Computed values

r²SCAN gives ordered CdTe0.25Se0.75 (space group #25) an ion-clamped dielectric constant (r²SCAN) of 6.85. r²SCAN gives SrMg8Zn3Te12 (space group P1) an ion-clamped dielectric constant (r²SCAN) of 5.49. r²SCAN gives PbCd3Zn8Te12 (space group P1) an ion-clamped dielectric constant (r²SCAN) of 8.07. r²SCAN gives PbBiO2Cl (space group #63) an ion-clamped dielectric constant (r²SCAN) of 5.31.